First-principles data

[a learned potential, on slabs that it relaxed and DFT didn't] Au3Sr2 (R-3m): Wulff-averaged surface energy from slabs optimized by a machine learning interatomic potential without DFT relaxation = 0.56 J/m2, percentage area of the dominant form in the equilibrium habit, from slabs optimised with a machine-learned interatomic potential and not DFT = 46 %, flatness of the Wulff construction from slabs optimized with a machine-learned interatomic potential and not with DFT = 2.61, elongation of the Wulff construction from slabs optimized with a machine learning interatomic potential but not with DFT = 1, Wulff shape sphericity (MLIP-relaxed slabs, no DFT relaxation) = 0.82